AgScTe2 (silver scandium telluride) (P2/m, #10)
functional: r2SCAN+rVV10
C44: 9.4 GPa
C55: 21.2 GPa
C66: 21.1 GPa
C15: -0.4 GPa
C25: -13.3 GPa
C35: -5.9 GPa

Fe2 Ni1 O24 P6 V3 (P1, #1)
functional: r2SCAN+U
C11: 197 GPa
C12: 119 GPa
C13: 112 GPa
C22: 202 GPa
C23: 102 GPa
C33: 219 GPa

Sc4Co3Rh (Pmmm)
functional: DFT-r2SCAN
C11: 212 GPa
C12: 62.5 GPa
C13: 58.5 GPa
C22: 192 GPa
C23: 77.7 GPa
C33: 190 GPa

Zn7Mo6O24 (zinc molybdenum oxide) (P-1, #2)
functional: r2SCAN+U
C11: 119 GPa
C12: 53.2 GPa
C13: 52.7 GPa
C22: 92.2 GPa
C23: 20.5 GPa
C33: 62.3 GPa

Ge1 Rh1 Te1 (Pbca, #61)
functional: DFT-r2SCAN
C44: 68.8 GPa
C55: 66.1 GPa
C66: 81.4 GPa

Ag1 Bi1 P2 S6 (P-1, #2)
functional: r2SCAN+rVV10
C44: 23.5 GPa
C55: 20.4 GPa
C66: 13.6 GPa
C14: -8.0 GPa
C15: 0.3 GPa
C16: 0.5 GPa

Ag2SeO3 (P21/c)
functional: DFT-r2SCAN
C44: 13.2 GPa
C55: 5.8 GPa
C66: 9.8 GPa
C15: 2.0 GPa
C25: -0.7 GPa
C35: 0.6 GPa

Ag2PdCr2O6 (silver palladium chromium oxide) (C2/m, #12)
functional: r2SCAN+U
C46: -0.8 GPa

HfIr2Cu intermetallic (P4/mmm, #123)
functional: DFT-r2SCAN
C11: 360 GPa
C12: 169 GPa
C13: 200 GPa
C33: 345 GPa
C44: 125 GPa
C66: 137 GPa

Ca1 O8 S2 Zn1 (C2/m, #12)
functional: DFT-r2SCAN
C44: 51.9 GPa
C55: 37.0 GPa
C66: 27.6 GPa
C15: -15.4 GPa
C25: 2.1 GPa
C35: 3.5 GPa

Zr5Sn3Se (zirconium tin selenide) (P63/mcm, #193)
functional: DFT-r2SCAN
C11: 230 GPa
C12: 79.7 GPa
C13: 57.9 GPa
C33: 203 GPa
C44: 68.0 GPa

γ-Ca2SiO4
functional: DFT-r2SCAN
C44: 66.3 GPa
C55: 62.8 GPa
C66: 49.8 GPa

NiPdO3 (nickel palladium oxide) (C2/c, #15)
functional: r2SCAN+U
remark: elastically unstable
C11: 197 GPa
C12: 116 GPa
C13: 129 GPa
C22: 216 GPa
C23: 126 GPa
C33: 298 GPa

Sr2PdAuIn4 intermetallic (Amm2, #38)
functional: DFT-r2SCAN
C44: 22.6 GPa
C55: 22.6 GPa
C66: 48.1 GPa

Hg(AsF6)F (P21/c)
functional: r2SCAN+rVV10
C46: -0.2 GPa

C19H16O2 (P-1, #2)
functional: r2SCAN+rVV10
C24: -2.1 GPa
C25: 1.3 GPa
C26: 1.2 GPa
C34: -0.8 GPa
C35: -0.1 GPa
C36: 0.8 GPa

C16H24Cl4CuN2 (C2, #5)
functional: r2SCAN+rVV10
C46: 1.8 GPa

Ca6Mg3Al intermetallic (P21/m, #11)
functional: DFT-r2SCAN
C46: 5.8 GPa

BaAl2SnS6 (C2/c)
functional: r2SCAN+rVV10
C44: 30.1 GPa
C55: 28.3 GPa
C66: 17.3 GPa
C15: 2.8 GPa
C25: 6.2 GPa
C35: -6.8 GPa

YPd12In3 intermetallic (P4/mmm, #123)
functional: DFT-r2SCAN
C11: 180 GPa
C12: 136 GPa
C13: 143 GPa
C33: 178 GPa
C44: 73.3 GPa
C66: 67.4 GPa

C4H4BrN2NaO3 (C2/c, #15)
functional: r2SCAN+rVV10
C11: 49.3 GPa
C12: 17.8 GPa
C13: 22.0 GPa
C22: 24.7 GPa
C23: 13.8 GPa
C33: 49.2 GPa

PuTcB2 (Pnma)
functional: DFT-r2SCAN
C11: 278 GPa
C12: 116 GPa
C13: 115 GPa
C22: 364 GPa
C23: 145 GPa
C33: 322 GPa

La2Ir4ZnGa3 (P-4m2)
functional: DFT-r2SCAN
C11: 209 GPa
C12: 90.8 GPa
C13: 122 GPa
C33: 200 GPa
C44: 36.3 GPa
C66: 41.9 GPa

Ti3VZn4 intermetallic (Pmmm, #47)
functional: DFT-r2SCAN
C11: 166 GPa
C12: 90.2 GPa
C13: 91.5 GPa
C22: 162 GPa
C23: 87.6 GPa
C33: 164 GPa